Calculated properties

Formula	Symmetry	Method	Result
HfIr8	I4/mmm	MACE-MPA-0 (machine-learned potential)	cell volume V 268.4 Å³; number of formula units Z 2
trigonal Zn7HgSe7Te	#156	PET-OMat-S (machine-learned potential)	cell volume V 403.4 Å³; number of atoms in the cell 16
Cu2SbI	P3m1	PBE+D4	cell volume V (Z = 3) 306.7 Å³
orthorhombic LaTaN2O	#69	DFT-PBEsol	cell volume V (40 atoms) 516.9 Å³
tetragonal LaTi2O6	#121	LDA+U	cell volume V (Z = 2) 226.4 Å³
schafarzikite-type MgSb2O4	-	DFT-r2SCAN	cell volume V 430.9 Å³; number of formula units Z 4
rocksalt ScS	#225	DFT-r2SCAN	cell volume V (8 atoms) 141.6 Å³
tetragonal La4PS3	#139	r2SCAN+rVV10	cell volume V 413.1 Å³; number of atoms in the cell 16; volume per atom 25.82 Å³
cubic Mg6Al2N	#225	DFT-HSE06	cell volume V 655.2 Å³; number of formula units Z 4
Al4PSb3	Pmm2	PET-MAD-S 1.6 (machine-learned potential)	cell volume V 216.0 Å³; number of formula units Z 1
trigonal Mg3O2	#156	DFT-r2SCAN	cell volume V 76.00 Å³; number of formula units Z 1; volume per atom 15.20 Å³
orthorhombic Zr2NbCo4Ge2Si2	#71	DFT-r2SCAN	cell volume V 310.9 Å³; number of atoms in the cell 22
CoAg	Cmmm	DFT-PBEsol	cell volume V (Z = 2) 55.42 Å³
tetragonal Ba4Sb5Br2	#139	r2SCAN+rVV10	cell volume V 768.7 Å³; number of formula units Z 2
Ag3Br4Cl	Cm	PET-OMat-S (machine-learned potential)	cell volume V (16 atoms) 482.2 Å³; volume per atom 30.14 Å³
orthorhombic InGaP2	#65	PET-OMat-S (machine-learned potential)	cell volume V 397.7 Å³; number of formula units Z 4